Formula, Space group, System, Theory, Remark, Formation energy with Fermi level in mid gap [eV]
Sb4O4(SO4)(OH)2, Pca21, "H vacancy, site 4a at 0.14 -0.02 0.11, in equilibrium with the phases into which the crystal would decompose", r2SCAN with HSE06 band edges, further charges may be stable, 0.30
SrCa2O3, P-3m1, "La on Sr's site, in the growth that favours it most", r2SCAN with HSE06 band edges, -, -1.34
O8P2SnSr, C2/c, "Li on the Sr site, Δμ at the growth limit of lowest defect ΔHf", r2SCAN with HSE06 band edges, further charges may be stable, 0.68
alphaII-O5PV, -, "Co on the vanadium site, Δμ at the growth limit of lowest defect ΔHf", r2SCAN+rVV10 with HSE06 band edges, -, 2.55
orthorhombic SiSr2, Pnma, "Ba on the Sr site, Wyckoff position 4c at (0.02, 0.25, 0.17), growth conditions giving the defect its lowest formation energy", r2SCAN with HSE06 band edges, -, 0.10
PbSnTe2, R3m, "Te on Sn's site, in the growth that favours it most", r2SCAN+rVV10 with HSE06 band edges, further charges may be stable, 0.90
AlPSi, P3m1, "As on the P site, Wyckoff 1b, x = 1/3, y = 2/3, z = 0.09, at the chemical potential limit most favourable to the defect", r2SCAN with HSE06 band edges, -, 0.19
CsSe3TbZn, Cmcm, "Al on the Zn site, Δμ at the growth limit of lowest defect ΔHf", r2SCAN+rVV10 with HSE06 band edges, further charges may be stable, -0.03
KAgHfTe2Se, P21/m, "Te vacancy, site 2e at 0.78 0.25 0.06, in the growth that favours it most", r2SCAN+rVV10 with HSE06 band edges, further charges may be stable, 1.30
wurtzite AlSb, P6_3mc, "Al interstitial, Δμ at the growth limit of lowest defect ΔHf", r2SCAN+rVV10 with HSE06 band edges, -, 2.13
scheelite CaO4W, -, "Cl on the O site, Δμ at the growth limit of lowest defect ΔHf", r2SCAN with HSE06 band edges, further charges may be stable, 1.47
ZrOTe, P4/nmm, "Al on Zr's site, in the growth that favours it most", r2SCAN+rVV10 with HSE06 band edges, -, 1.70
CuScSe3Sr, P2_1/m, "H in an interstitial position, Δμ at the growth limit of lowest defect ΔHf", r2SCAN with HSE06 band edges, -, 1.93
Bi2OS2, P4/nmm, "Pb on the Bi site, Wyckoff position 2c at (0.25, 0.25, 0.63), growth conditions giving the defect its lowest formation energy", r2SCAN+rVV10 with HSE06 band edges, further charges may be stable, 0.44
beta-GaNaO2, -, "F on the O site, Wyckoff position 4a at (0.04, 0.59, 0.36), chemical potentials most favourable to the defect", r2SCAN with HSE06 band edges, -, 0.07
Zr3O3N2, Cm, "O vacancy, site 2a at 0.9 0 0.55, in the growth that favours it most", r2SCAN with HSE06 band edges, further charges may be stable, 1.05
Zn4Te3Se, P-43m, "interstitial Se, in the growth that favours it most", r2SCAN+rVV10 with HSE06 band edges, -, 2.14
ordered Mg0.5Hg0.25Zn0.25Se, I-42m, "Al on the Zn site, Δμ at the growth limit of lowest defect ΔHf", r2SCAN+rVV10 with HSE06 band edges, -, -0.29
SiSe2, I-42d, "Se vacancy, in the growth that favours it most", r2SCAN+rVV10 with HSE06 band edges, -, 1.49
BaGeS4Si, P2_1/m, "N on the S site, 4f site at (0.29, 0.5, 0.59), at the chemical potential limit giving the lowest defect formation energy", r2SCAN+rVV10 with HSE06 band edges, -, 1.94
InLaO4Sr, Pca2_1, "O vacancy, Wyckoff position 4a at (0.03, 0.46, 0.78), chemical potentials most favourable to the defect", r2SCAN with HSE06 band edges, further charges may be stable, 0.76
Cs2Te3, Cmc21, "F on Te's site, site 8b at 0.25 0.33 0.85, in the growth that favours it most", r2SCAN+rVV10 with HSE06 band edges, -, 0.98
MgMoTeO6, P21212, "F on O's site, site 4c at 0.22 0.67 0.11, in the growth that favours it most", r2SCAN+rVV10 with HSE06 band edges, -, 0.41
Cu2O7Sr4, P2_1/c, "C on the O site, 4e site (0.0, 0.51, 0.77), in equilibrium with the decomposition products of the host", r2SCAN with HSE06 band edges, further charges may be stable, 6.96
low carnegieite (AlNaO4Si), -, "H in an interstitial position, Δμ at the growth limit of lowest defect ΔHf", r2SCAN with HSE06 band edges, -, 1.40
Lu5GaS9, P-1, "Mg on Lu's site, site 2i at 0.25 0.49 0.01, in the growth that favours it most", r2SCAN with HSE06 band edges, further charges may be stable, 0.45
Se3SiY, P2_1/c, "Se vacancy, Wyckoff position 4e (0.28, 0.69, 0.93), at the chemical potential limit most favorable to the defect", r2SCAN with HSE06 band edges, further charges may be stable, 1.61
ordered Mg0.5Zn0.5Se, P-4m2, "F on the Se site, Δμ at the growth limit of lowest defect ΔHf", r2SCAN+rVV10 with HSE06 band edges, -, 1.15
2H-WTe2, P63/mmc, "W vacancy, in the growth that favours it most", r2SCAN+rVV10 with HSE06 band edges, -, 2.60
Mo2RuSe4, P-1, "H in an interstitial position, Δμ at the growth limit of lowest defect ΔHf", r2SCAN with HSE06 band edges, -, 1.52
AsO5Sb, P2_12_12_1, "O vacancy, Wyckoff position 4a at (0.19, 0.02, 0.81), chemical potentials most favourable to the defect", r2SCAN with HSE06 band edges, -, 0.96
chalcopyrite BeN2Si, I-42d, "H in an interstitial position, Δμ at the growth limit of lowest defect ΔHf", r2SCAN with HSE06 band edges, -, 1.98